| Crystal | Symmetry | Method | Result |
|---|---|---|---|
| CeNaCs2F6 elpasolite | - | r²SCAN+U | volume of the conventional unit cell (Z = 4) 780.0 Å³ |
| Al2Ga4As3Sb3 | P3m1 | WC | cell volume V 310.6 Å³; number of formula units Z 1 |
| Cu2Y2Ge3 | Cmcm | r2SCAN | unit cell volume (Z = 4) 521.6 Å³ |
| NiPtGa2 | C2/m | r2SCAN | unit cell volume (16 atoms) 237.1 Å³ |
| Cs2MoBr6 | P-3m1 | PBEsol | volume of the conventional unit cell (Z = 1) 295.9 Å³; volume per atom 32.87 Å³ |
| CdMoF6 | R-3 | WC | cell volume V (hexagonal axes, Z = 3) 345.0 Å³ |
| α-Bi2Mg3 | P-3m1 | PBE | unit cell volume 143.2 Å³; number of formula units Z 1 |
| NiCuF6 | P-1 | HSE06 | volume of the conventional unit cell (Z = 1) 89.20 Å³ |
| AuLaGe | P63mc | r2SCAN | conventional cell volume 143.6 Å³; number of formula units Z 2 |
| Pb3Cd5Te8 | Cm | PET-OMAD-S (machine-learned potential) | cell volume 1112 Å³; number of formula units Z 2 |
| B5PAs3Sb | R3m | r2SCAN | conventional cell volume (hexagonal axes, 30 atoms) 424.4 Å³; volume per atom 14.15 Å³ |
| Ga2Hg3ZnV2 | Fmmm | HSE06 | conventional cell volume 535.4 Å³; number of atoms in the cell 32 |
| alpha-quartz SiO2 | - | PBE | cell volume V 117.0 Å³; number of atoms in the cell 9 |
| Na2RaSiS4 | I-42m | r²SCAN+D3(BJ) | volume of the conventional unit cell 398.4 Å³; number of atoms in the cell 16 |
| AlInZn2O5 | P63/mmc | PBEsol | unit cell volume 204.5 Å³; number of atoms in the cell 18; volume per atom 11.36 Å³ |
| Al5Ni2La | Immm | r2SCAN | volume of the conventional unit cell 271.8 Å³; number of atoms in the cell 16 |
| BS | R3m | rev-vdW-DF2 | cell volume V (hexagonal axes) 164.2 Å³; number of atoms in the cell 12 |
| Co12NaK4Te12 | Cmmm | r2SCAN | unit-cell volume 1495 Å³; number of formula units Z 2 |
| BeGeBi2 | R3m | MACE-MPA-0 (machine-learned potential) | unit cell volume (hexagonal axes) 341.0 Å³; number of formula units Z 3 |
| MgNiP | I41md | r2SCAN | conventional cell volume 179.2 Å³; number of atoms in the cell 12 |
| alpha-Hf | - | LDA | volume of the conventional unit cell 41.43 Å³; number of atoms in the cell 2 |
| WNbSe2Te2 | P3m1 | LDA | cell volume V 135.3 Å³; number of atoms in the cell 6 |
| Pd2AgIn4Sr | Immm | LDA | unit-cell volume (Z = 2) 339.0 Å³ |
| Ta2NbHfC4 | P2/m | PBEsol | volume of the unit cell 89.91 Å³; number of atoms in the cell 8; volume per atom 11.24 Å³ |
| Hg3Se2F2 | I213 | r2SCAN | volume of the unit cell 603.1 Å³; number of atoms in the cell 28; volume per atom 21.54 Å³ |
| Al2GaPd5 | Pbam | r2SCAN | cell volume (Z = 2) 229.9 Å³ |
| Ni3Pt4Cr | I4/mmm | PET-OMat-S (machine-learned potential) | volume of the conventional unit cell (16 atoms) 216.0 Å³ |
| TiKBr3 | P63/mmc | r²SCAN+rVV10 | volume of the unit cell (10 atoms) 291.4 Å³ |
| MoSn2Te5 | P-1 | r²SCAN+rVV10 | unit cell volume 970.6 Å³; number of atoms in the cell 32 |
| MnZrP2S | Cmmm | r²SCAN+rVV10 | conventional cell volume 324.2 Å³; number of atoms in the cell 20 |
| IrRbS2 | R3m | PBEsol | unit-cell volume (hexagonal axes) 248.5 Å³; number of formula units Z 3 |
| PtSTe | P3m1 | PET-OMat-S (machine-learned potential) | unit cell volume (3 atoms) 66.19 Å³ |